monoclinic LaHfCuAs$_{3}$ (space group P2$_{1}$/m, no. 11) | r²SCAN | field gradient Vzz (La): 5.01 ×10²¹ V/m² | field gradient's asymmetry (La): 0.98 | quadrupole coupling size (La): 25.0 MHz | highest NQR line (La): 4.79 MHz | field gradient Vzz (Hf): -4.73 ×10²¹ V/m² | field gradient's asymmetry (Hf): 0.15
tetragonal ScVRh$_{4}$Ga$_{2}$ (space group P4/mmm, no. 123) | r²SCAN | interband ε2 (0.5 eV): 47 | interband ε2 (0.75 eV): 32 | interband ε2 (1 eV): 28 | interband ε2 (1.25 eV): 25 | interband ε2 (1.5 eV): 23 | interband ε2 (2 eV): 21
gamma-Rh$_{2}$Zn$_{11}$ | r²SCAN | theoretical band gap: 0.00 eV
ScSbNi2O6 (space group R3), -0.5% biaxial strain in the (11-20) plane | r²SCAN (remark: not the ground state) | lowest optical phonon at the zone centre (negative if imaginary): 177.7 cm⁻¹
orthorhombic BaPtIn$_{2}$ (space group Cmcm, no. 63) | r²SCAN | formation energy: -0.78 eV per atom
orthorhombic BaSn$_{2}$O$_{5}$ (space group Pbam, no. 55) | HSE06 | lattice thermal conductivity along a at 300 K by the Boltzmann equation in HSE06: 6.18 W/(m K) | lattice thermal conductivity along b at 300 K by the Boltzmann equation in HSE06: 9.42 W/(m K) | lattice thermal conductivity along c at 300 K by the Boltzmann equation in HSE06: 9.05 W/(m K) | free path beyond which half of the heat is carried at 300 K by the Boltzmann equation in HSE06: 101.7 nm | mean lattice thermal conductivity with one isotope of each element at 300 K by the Boltzmann equation in HSE06: 8.33 W/(m K) | share of the heat-carrying phonons' scattering that is by four-phonon collisions at 300 K by the Boltzmann equation in HSE06: 3.7 %
orthorhombic BaYCuTe$_{2}$Se (space group Cmcm, no. 63), Se vacancy | r2SCAN+rVV10 with HSE06 band edges (remark: further charges may be stable) | transition level above valence band (+2/0): 0.63 eV | transition level below conduction band (+2/0): 0.64 eV
MnTiMoO6 (space group P42nm) | r2SCAN+U | site moments (Mn): 3.45 μB | site moments (Ti): 0.07 μB | site moments (Mo): 0.57 μB
ruthenium aluminide (110)/Sr-terminated orthorhombic perovskite-type strontium zirconate (010) stack | r2SCAN+rVV10 with HSE06 band edges | electron barrier: 1.81 eV
trigonal lithium strontium aluminum fluoride (LiSrAlF$_{6}$) (space group P$\bar{3}$1c, no. 163) | PBE | isotropic shear modulus: 29.5 GPa | isotropic Young's modulus: 75.8 GPa | isotropic Poisson's ratio: 0.283 | elastic constant C11: 95.4 GPa | elastic constant C12: 35.1 GPa | elastic constant C13: 42.0 GPa; vs observed: Young's modulus 109 GPa (trigonal, 300 K)
tetragonal niobium monophosphide (NbP) (space group I4$_{1}$md, no. 109) | r²SCAN | formation energy: -1.11 eV per atom
hexagonal gallium(III) phosphide | r2SCAN+D3(BJ) | mean electronic relative permittivity: 9.136 | long-wavelength refractive index (mean over directions): 3.022; vs observed: GaP (cubic, F-43m): electronic permittivity 9.1; GaP (sphalerite, F-43m): refractive index 3.37